r2SCAN predicts that La1 Rh6 Sb4 in No. 187 has a mean ε2 over 800–2500 nm (interband only, no Drude term) of 24. r2SCAN predicts that Ag1 Ba6 Pt1 Rh2 in No. 146 has a DOS at the Fermi level of 0.71 per eV per atom. r2SCAN predicts that F7 K2 Mg2 Rb1 in No. 139 has a me* of 0.61 m_0. r2SCAN+rVV10 gives Ca1 Cl6 Na1 Sc1 in No. 163 a m*_DOS (electrons) of 20 m_0, an effective density of states for electrons at T = 300 K of 2.3e+21 per cm³, an energy of the next conduction band above the lowest one of 0.00 eV, an effective mass of holes of 2.7 m_0, a hole density-of-states effective mass of 4.2 m_0 and an effective DOS Nv (T = 300 K) of 2.2e+20 per cm³. r2SCAN predicts that C2 Fe1 La1 in No. 38 (remark: With all its spins parallel, the crystal lies 116 meV per spin above this order in r2SCAN, which is far more than in the model. So its spins don't follow the model, and none of these values can be relied on) has an average spin moment per Fe atom including induced moments of 1.86 Bohr magnetons. r2SCAN with spin–orbit coupling gives Ag2 I1 O6 Y1 in No. 148 a SOC-induced valence-band spin splitting of 0.00 meV, a k-linear spin-splitting coefficient of the valence band of 0.00 eV Å, a spin splitting of the conduction band of 0.00 meV and a conduction-band spin-splitting constant α of 0.00 eV Å. r2SCAN+rVV10 gives Hf1 O6 Sn2 Zr1 in No. 7 a density ρ of 7.23 g/cc, a signed distance to the hull of all other phases (positive above) of 41 meV per atom and a cohesive energy (E_coh) of 6.51 eV atom⁻¹. r2SCAN with spin–orbit coupling predicts that holes in F5 K1 Li1 Y1 in No. 14 (remark: The holes are so heavy that they may hop rather than move in bands, which the calculation assumes) has a S at carrier concentration 1e+18 cm⁻³ and T = 600 K of 833 μV/K, a S at carrier concentration 1e+19 cm⁻³ and T = 600 K of 634 μV/K, a S at carrier concentration 1e+20 cm⁻³ and T = 600 K of 436 μV/K and a S at carrier concentration 1e+21 cm⁻³ and T = 600 K of 235 μV/K. r2SCAN predicts that Ag3 Ca2 Zn2 in No. 12 has a σ_abs/V for a small spherical nanoparticle in water at λ = 400–700 nm of 29 μm²/μm³ and a σ_abs/V for a small spherical nanoparticle in water at λ = 700–1350 nm of 3.8 μm²/μm³. a switching path (energies and Berry phases in r2SCAN) gives SrCa3Hf4O12 in R3 an intrinsic coercive field of 4.4 MV/cm. HSEsol, of the electrons alone, at long wavelengths predicts that O4 Se1 Te1 in No. 46 has an index of refraction (n) of 2.019 and an optical anisotropy Δn of 0.379. r2SCAN gives Sc2 Sn3 Zn3 in No. 47 an unscreened Drude ħω_p of 5.44 eV, a minimum unscreened plasma energy over polarizations of 5.30 eV, a first (lowest) plasmon energy of 13.98 eV, a quasi-static Q_LSPR (−ε1/ε2) at 633 nm of 0.31, a solar-weighted absorptance of an optically thick sample of 32 % and a luminous transmittance of a 10 nm thick film of 16 %. r2SCAN gives LaNiCu2Zn in Imm2 a σ_abs/V for a small spherical nanoparticle in water at λ = 400–700 nm of 18 μm²/μm³ and a σ_abs/V for a small spherical nanoparticle in water at λ = 700–1350 nm of 4.7 μm²/μm³. r2SCAN gives Ba1 F6 Zr1 in No. 166 an E_hull of 45 meV per atom, a cohesive energy (E_coh) of 5.75 eV atom⁻¹ and a density ρ of 4.58 g/cc. r2SCAN+U+rVV10 gives Cu(IO3)2 in P21 a site magnetic moment (max.) of 0.74 Bohr magnetons, a magnetization of 0.00 T and an E(lowest non-FM order) − E(FM) of -1 meV per magnetic atom. r2SCAN gives ScSbO4 in P21/c (at 300 K) a median free path of the heat carriers of 71 nm, a median group speed of heat-conducting phonon modes of 4.1 km s⁻¹ and a median τph (heat carriers) of 15 ps. r2SCAN+U+rVV10 predicts that Co3 Cr1 O8 in No. 12 has a site-projected magnetic moment of Cr of 1.67 Bohr magnetons. HSE06 predicts that Ag1 Cu1 in No. 141 has a second-order elastic constant C13 of 91.83 GPa, a second-order elastic constant C33 of 131.1 GPa, a second-order elastic constant C44 of 44.90 GPa and a νH of 0.393. HSE06 gives an interstitial cobalt atom in a-Hf12.5Al25O62.5 (site-averaged) (remark: this method failed its lab check; a learned potential made the glass; only 3 of 6 sites gave a value) a defect U_eff, charge state +3 of 1.39 eV. HSE06 predicts that Gd1 K1 Te2 in No. 166 has an ε∞ of 5.81, an index of refraction (n) of 2.41, an optical anisotropy Δn of 0.370, an electronic zero-frequency reflectivity R(0) of 0.171 and an electronic dipole polarizability of 20.9 Å³ per formula unit. r2SCAN gives the (001) surface of YAg2CuF8 in P-1 (ending in half a plane of Cu over F) a surface energy per unit area of 0.64 J/m². r2SCAN+rVV10 predicts that CaC2-III has an enthalpy of formation of -0.14 eV atom⁻¹. Measurements on CaC2 (I4/mmm) find a formation enthalpy of -59.8 kJ/mol (298 K). r2SCAN predicts that TlCuZrF7 in Cmcm has an E_hull of 34 meV per atom, a cohesive energy (E_coh) of 4.74 eV atom⁻¹, a density ρ of 5.54 g/cc and a formation energy per atom including spin-orbit coupling of -2.941 eV atom⁻¹. HSE06 gives C on As's site next to a vacancy of As in zinc-blende AlAs in F-43m an E_bind (positive = bound) for EF at the VBM of 1.18 eV, an E_bind (positive = bound) for EF at midgap of 0.60 eV, an E_bind (positive = bound) for EF at the CBM of -0.21 eV and an E_bind (positive = bound) for neutral pair from neutral constituents of 1.98 eV.